Computed values

[r2SCAN meta-GGA] rock salt ZrN, (001) in-plane biaxial strain of -3%: resistivity ρ at 300 K = 12.6 uOhm cm [lab value: unstrained ZrN (rock-salt, Fm-3m): resistivity 13.6 μΩ cm (bulk, approximate)]
[r2SCAN meta-GGA] rock salt TiN: resistivity ρ at 300 K = 16.8 uOhm cm [lab value: resistivity 25 μΩ cm (bulk)]
[DFT (PBEsol)] LiYCu2Al2 in Cmmm: resistivity ρ at 300 K = 18.1 uOhm cm
[r2SCAN meta-GGA] ordered Ga0.5Al0.5 in I4/mmm: resistivity ρ at 300 K = 6.7 uOhm cm
[r2SCAN meta-GGA] Sc2RuPt in Fm-3m: resistivity ρ at 300 K = 3.8 uOhm cm
[DFT (PBEsol)] CrB-type NbB in Cmcm: resistivity ρ at 300 K = 9.0 uOhm cm [lab value: resistivity 64.5 μΩ cm (rhombic)]
[DFT (PBEsol)] epsilon-ZrH2 in I4/mmm: resistivity ρ at 300 K = 13.3 uOhm cm
[DFT (PBEsol)] LaIr3B2 in P6/mmm: resistivity ρ at 300 K = 51.9 uOhm cm